{"formula": "Ag5Au5Ga2", "sg": "C2/m", "xc": "r2SCAN meta-GGA", "unscreened free-carrier plasma energy ħω_p [eV]": 6.71, "lowest unscreened intraband plasma energy over electric-field directions [eV]": 6.09, "−ε_1/ε_2 at 633 nm": 1.8, "percentage of solar radiation absorbed by an opaque slab [%]": 20, "visible light transmittance of a 10 nm film [%]": 35, "spectral width of the hyperbolic regime [eV]": 0.00}
{"formula": "Cu6Zn5Ga", "sg": "Cmmm", "xc": "r2SCAN meta-GGA", "unscreened free-carrier plasma energy ħω_p [eV]": 8.92, "lowest unscreened intraband plasma energy over electric-field directions [eV]": 8.74, "lowest plasmon frequency [eV]": 13.75, "−ε_1/ε_2 at 633 nm": 2.0, "percentage of solar radiation absorbed by an opaque slab [%]": 21, "visible light transmittance of a 10 nm film [%]": 44}
{"formula": "HfAgZn2", "sg": "Cmcm", "xc": "r2SCAN meta-GGA", "unscreened free-carrier plasma energy ħω_p [eV]": 4.07, "lowest unscreened intraband plasma energy over electric-field directions [eV]": 3.62, "lowest plasmon frequency [eV]": 13.19, "−ε_1/ε_2 at 633 nm": 0.02, "percentage of solar radiation absorbed by an opaque slab [%]": 41, "visible light transmittance of a 10 nm film [%]": 23}
{"formula": "V4Ir2CN", "sg": "P-3m1", "xc": "r2SCAN meta-GGA", "unscreened free-carrier plasma energy ħω_p [eV]": 4.81, "lowest unscreened intraband plasma energy over electric-field directions [eV]": 3.49, "lowest plasmon frequency [eV]": 12.25, "−ε_1/ε_2 at 633 nm": 0.08, "percentage of solar radiation absorbed by an opaque slab [%]": 33, "visible light transmittance of a 10 nm film [%]": 11}
{"formula": "FeLaB", "sg": "P4/nmm, #129", "xc": "r2SCAN+rVV10", "unscreened free-carrier plasma energy ħω_p [eV]": 2.12, "lowest unscreened intraband plasma energy over electric-field directions [eV]": 0.64, "lowest plasmon frequency [eV]": 11.16, "−ε_1/ε_2 at 633 nm": 0.16, "percentage of solar radiation absorbed by an opaque slab [%]": 45, "visible light transmittance of a 10 nm film [%]": 29}
{"formula": "Ga₂Ag₂Mg₅", "sg": "C2/m, #12", "xc": "r2SCAN meta-GGA", "unscreened free-carrier plasma energy ħω_p [eV]": 5.08, "lowest unscreened intraband plasma energy over electric-field directions [eV]": 4.71, "lowest plasmon frequency [eV]": 11.41, "−ε_1/ε_2 at 633 nm": 0.43, "percentage of solar radiation absorbed by an opaque slab [%]": 27, "visible light transmittance of a 10 nm film [%]": 13}
{"formula": "Ga₃RhY₃Si₂", "sg": "P6̄2m, #189", "xc": "r2SCAN meta-GGA", "unscreened free-carrier plasma energy ħω_p [eV]": 2.91, "lowest unscreened intraband plasma energy over electric-field directions [eV]": 2.75, "lowest plasmon frequency [eV]": 15.10, "percentage of solar radiation absorbed by an opaque slab [%]": 50, "visible light transmittance of a 10 nm film [%]": 22, "spectral width of the hyperbolic regime [eV]": 0.00}
{"formula": "Cu₄₄Sr₇As₂₃", "sg": "Fm3̄m, #225", "xc": "r2SCAN meta-GGA", "unscreened free-carrier plasma energy ħω_p [eV]": 1.59, "lowest plasmon frequency [eV]": 15.76, "percentage of solar radiation absorbed by an opaque slab [%]": 52, "visible light transmittance of a 10 nm film [%]": 29, "mean imaginary dielectric constant ε₂ due to interband transitions at wavelengths of 800 to 2500 nm": 27}